DFT results

* 3R-copper indium oxide: DFT (PBEsol) volume of the unit cell (hexagonal axes, Z = 3) 163.6 Å³
* Cu2AsO4 (space group P-1, triclinic): r2SCAN+U volume of the unit cell 353.1 Å³, number of atoms in the cell 28
* Cs2PbTa2O7 (space group R-3m, rhombohedral): DFT (r2SCAN) volume of the unit cell (hexagonal axes) 906.5 Å³, number of formula units Z 3, volume per atom 25.18 Å³
* TaNbC2 (space group P-6m2, hexagonal): DFT (PBEsol) volume of the unit cell 51.47 Å³, number of formula units Z 1, volume per atom 12.87 Å³
* Tl2PdSe2 (space group Pm-3m, cubic): hybrid DFT (HSE06) volume of the unit cell 844.8 Å³, number of formula units Z 6
* HfZr2NbO8 (space group P-4m2, tetragonal): SevenNet-0 (machine-learned potential) volume of the unit cell 137.2 Å³, number of formula units Z 1
* Sr2ZnI6 (space group C2/m, monoclinic): rVV10 volume of the unit cell 671.9 Å³, number of formula units Z 2
* Li2MgGeTe4 (space group I-4): AM05 volume of the unit cell (16 atoms) 504.0 Å³
* Ti2Pd2Zn2InAl (space group P-4m2, tetragonal): DFT (r2SCAN) volume of the unit cell (8 atoms) 124.9 Å³
* scheelite-type barium molybdate (space group I41/a, tetragonal): PET-OMATPES (a learned potential that was trained on r2SCAN), at its own relaxed structure and not DFT's volume of the unit cell 400.3 Å³, number of formula units Z 4
* ZnAlGaSiAs4 (space group I-4, tetragonal): DFT-LDA volume of the unit cell (Z = 2) 345.0 Å³
* LiAgHgSnS3Te (space group Cc, monoclinic): DFT (PBEsol) volume of the unit cell (32 atoms) 802.6 Å³, volume per atom 25.08 Å³
* Nb3Ge2 (space group P4/mbm, tetragonal): DFT (r2SCAN) volume of the unit cell 167.4 Å³, number of atoms in the cell 10, volume per atom 16.74 Å³
* NaCl-type sodium bromide: r2SCAN+rVV10 volume of the unit cell (8 atoms) 205.1 Å³
* BaTe3 (barium tritelluride) (space group P-421m, tetragonal): r2SCAN+rVV10 volume of the unit cell (Z = 2) 280.2 Å³
* Sc5Pb3 (space group P63/mcm, hexagonal): optB86b-vdW volume of the unit cell (Z = 2) 381.9 Å³, volume per atom 23.87 Å³
* LaTaNbCu2 (space group I-4m2): DFT (r2SCAN) volume of the unit cell 195.8 Å³, number of formula units Z 2, volume per atom 19.58 Å³
* tetrarooseveltite (bismuth(III) arsenate): DFT (r2SCAN) volume of the unit cell 303.9 Å³, number of atoms in the cell 24
* LaScO3 (lanthanum scandate) (space group P3m1, trigonal): SCAN volume of the unit cell 69.01 Å³, number of atoms in the cell 5
* Ga4NP2As (space group P3m1, trigonal): MACE-MPA-0 (machine-learned potential) volume of the unit cell 308.2 Å³, number of atoms in the cell 16
* Y3MgAu3In2 (space group Amm2, orthorhombic): DFT (r2SCAN) volume of the unit cell 408.6 Å³, number of formula units Z 2
* MgGa2GeN4 (space group Pc, monoclinic): DFT (r2SCAN) volume of the unit cell (Z = 10) 923.2 Å³
* K2SrPbCl6 (space group P21/c): r2SCAN+rVV10 volume of the unit cell (20 atoms) 614.8 Å³
* Mg2Y2Cu2As3P (space group Cm, monoclinic): MACE-MPA-0 (machine-learned potential) volume of the unit cell (20 atoms) 409.1 Å³
* Pb3CdS4 (space group R-3m, rhombohedral): DFT-LDA volume of the unit cell (hexagonal axes, 24 atoms) 557.0 Å³
* Ti3IrCo2 (space group P4/mmm, tetragonal): MACE-MPA-0 (machine-learned potential) (remark: doubtful: it relaxed to a cell whose proportions differ from the given one's by over 8%) volume of the unit cell (Z = 1) 82.89 Å³
* Mg4ZnO5 (space group R-3m): DFT (PBEsol) volume of the unit cell (hexagonal axes) 282.4 Å³, number of formula units Z 3
* NaPu4Br10 (space group I4/m, tetragonal): r2SCAN+rVV10 volume of the unit cell 929.4 Å³, number of atoms in the cell 30, volume per atom 30.98 Å³
* Mg3ZrTi2N6 (space group C2/m, monoclinic): optB88-vdW volume of the unit cell 254.0 Å³, number of formula units Z 2
* Ti2VH6 (space group P-3m1, trigonal): DFT (PBE) volume of the unit cell 61.74 Å³, number of atoms in the cell 9
* Al2VO4 (space group Imma, orthorhombic): r2SCAN+U volume of the unit cell (28 atoms) 269.1 Å³, volume per atom 9.610 Å³
* Pt2Bi (space group P63/mmc): r2SCAN+rVV10 volume of the unit cell 112.8 Å³, number of formula units Z 2